In the lab, SrZrO3 (Pnma) shows a thermal conductivity of 0.0226 W/(cm K) (ceramic, 298.2 K, 88% dense). At the r2SCAN level, SrZrO3 (Pnma) (at 300 K) shows a lattice thermal conductivity along the a axis of 3.8 W/mK, a b-axis lattice thermal conductivity of 4.0 W/mK and a c-axis lattice thermal conductivity of 3.7 W/mK. According to r2SCAN, BaNd2ZnO5 (I4/mcm) (at 300 K) has a lattice thermal conductivity along the a axis of 3.0 W/mK, a b-axis lattice thermal conductivity of 3.0 W/mK and a c-axis lattice thermal conductivity of 3.3 W/mK.